Crystal & Space group & Method & Result \\
\hline
BiScO$_3$ & C2/c & r2SCAN meta-GGA & powder d 0.00 pm/V; largest d with pump and harmonic polarised alike 0.00 pm/V \\
BaAl2GeS6 & P1 & r2SCAN meta-GGA & powder d 9.17 pm/V; largest d with pump and harmonic polarised alike 14.2 pm/V; Miller ratio 0.160 pm/V \\
ordered Mg$_{0.5}$Zn$_{0.5}$Te & P$\bar{4}$m2 & r2SCAN meta-GGA & powder d 21.0 pm/V; largest d with pump and harmonic polarised alike 28.7 pm/V; Miller ratio 0.145 pm/V \\
Sr2MgZrS5 & Cmc21 & r2SCAN meta-GGA & powder d 2.49 pm/V; largest d with pump and harmonic polarised alike 4.41 pm/V; Miller ratio 0.026 pm/V \\
SnGe4O9 & C2 & r2SCAN meta-GGA & powder d 0.82 pm/V; largest d with pump and harmonic polarised alike 1.40 pm/V; Miller ratio 0.040 pm/V \\
HgZnS2 & Pmn21 & r2SCAN meta-GGA & powder d 35.2 pm/V; largest d with pump and harmonic polarised alike 54.4 pm/V; Miller ratio 0.156 pm/V \\
ordered Ba$_{0.5}$Sr$_{0.5}$CuSF & P4mm & r2SCAN meta-GGA & powder d 5.23 pm/V; largest d with pump and harmonic polarised alike 6.16 pm/V; Miller ratio 0.081 pm/V \\
CuSc$_5$S$_8$ & F$\bar{4}$3m & r2SCAN meta-GGA & powder d 36.3 pm/V; largest d with pump and harmonic polarised alike 49.6 pm/V; refractive index 2.704; Miller ratio 0.144 pm/V \\